Computed values

Crystal  System  Functional  Lowest optical-branch frequency at the BZ center (negative for an imaginary mode) [cm^-1]
Cu3Au-type TiPt3  12 GPa  LDA  119.7